{"formula": "C28H12F4I2N2", "sg": "P-1", "xc": "HSE", "calculated Eg (direct) [eV]": 2.53, "calculated band gap in the presence of spin-orbit coupling [eV]": 2.47, "calculated Eg^dir (with SOC) [eV]": 2.48}
{"formula": "novgorodovaite (Ca2(C2O4)Cl2·2H2O)", "case": "point defect N(O), 8j site at (0.11, 0.32, 0.99)", "xc": "DD-RSH-CAM", "donor level (1+/0) above Ev [eV]": 4.13, "donor ionization energy (1+/0) [eV]": 3.52, "acceptor ionization energy (0/1−) [eV]": 4.78, "acceptor level (0/1−) below Ec [eV]": 2.87}
{"formula": "(001) AgInAl4Se8 surface", "sg": "C2", "case": "terminated by AgAlSe2 over AlSe and, on the other side, terminated by AlSe over Se", "xc": "r2SCAN+rVV10", "mean E_surf [J m⁻²]": 0.62, "offset of occupied surface levels above the VB edge [eV]": 0.29, "tensile surface stress averaged over both faces and all in-plane directions [N/m]": 0.3}
{"formula": "Sn_Ga at the Au(001)/GaAs(001) interface", "case": "incorporated dose: 0.78x10^14 at/cm2", "xc": "r²SCAN", "remark": "the reference site may not be converged; an idealized interface; this method failed its lab check on Si and Ge", "segregation energy from bulk GaAs [eV]": -1.03}
{"formula": "amorphous germanium-tellurium-sulfur (27 at.% Ge, 23 at.% Te and 50 at.% S)", "xc": "r2SCAN+rVV10", "remark": "a learned potential made the glass", "ion-clamped dielectric constant": 5.79, "relative permittivity εr (static)": 8.31}
{"formula": "Ba2MgAs2", "sg": "Cmc2_1", "xc": "r2SCAN+rVV10 and r2SCAN", "maximum longitudinal piezoelectric modulus e [C/m2]": 0.40, "maximum d33 over all directions [pC/N]": 13.1, "largest shear component of the piezoelectric strain tensor [pC/N]": 22.9, "hydrostatic d coefficient magnitude [pC/N]": 0.8, "maximum longitudinal piezoelectric voltage coefficient [mV m/N]": 90.1, "max. coupling kt² [%]": 2.0}
{"formula": "Ti3NbMn8", "sg": "P3m1", "xc": "r²SCAN", "ρλ figure of merit along the worst transport axis [×10⁻¹⁶ Ω m²]": 59.4}
{"formula": "BaFeBP2O9", "sg": "P-1", "xc": "r2SCAN+U", "energy above the hull (EAH) [meV/atom]": 23, "D_calc [g/cc]": 3.97}
{"formula": "Cs3PdCl7", "sg": "P4/mbm", "xc": "r2SCAN+rVV10 shifted to the HSE06 gap", "calculated absorption onset energy minus bandgap [eV]": 0.06, "direct optical absorption onset E_onset at 10 μm⁻¹ [eV]": 3.14, "α_direct at λ = 589 nm [per μm]": 0.00, "ideal PCE at 0.5 μm absorber thickness (direct transitions only) [%]": 14.1}
{"formula": "TlHCl2", "sg": "P2_1/m", "xc": "r2SCAN+rVV10", "lattice constant a [angstrom]": 4.743, "lattice constant b [angstrom]": 4.500, "D_calc [g/cc]": 4.644, "average nearest-neighbor distance [angstrom]": 1.942, "conventional-cell β [degrees]": 98.30}
{"formula": "CsAg3S2", "sg": "C2/m", "xc": "r²SCAN", "K/G": 2.69, "vl [km/s]": 3.02, "transverse speed of sound [km/s]": 1.50, "average speed of sound [km/s]": 1.69, "T_Debye [K]": 173, "glass limit of κ_lat [W m⁻¹ K⁻¹]": 0.40}
{"formula": "In3Cu2Co2Sb3", "sg": "P3m1", "xc": "HSE", "calculated bandgap energy [eV]": 0.0}
{"formula": "Pd3In2S2", "sg": "R-3m", "xc": "PET-OMAD-S (machine-learned potential)", "V/N [Å³ per atom]": 18}
{"formula": "Y2Ni2Sb", "sg": "P4/mbm", "xc": "r²SCAN", "plasma energy [eV]": 3.17, "Fermi velocity vF (rms) [×10⁵ m/s]": 3.51, "product of resistivity and mean free path [×10⁻¹⁶ Ω m²]": 18.5, "smallest intraband plasma frequency [eV]": 2.59, "ħω_p (max) [eV]": 4.10, "resistivity–mean free path product along the best axis [×10⁻¹⁶ Ω m²]": 12.6}
{"formula": "ordered Mg0.5Zn1.5GeO4", "sg": "Cm", "xc": "r²SCAN", "formation energy per atom [eV atom⁻¹]": -1.8}
{"formula": "La2CuAu3", "sg": "Pmm2", "xc": "r²SCAN", "closest Cu–Au contact distance [angstrom]": 2.57, "Au–Au nearest-neighbor distance [angstrom]": 2.78, "closest La–Au contact distance [angstrom]": 3.18, "closest La–Cu contact distance [angstrom]": 3.24}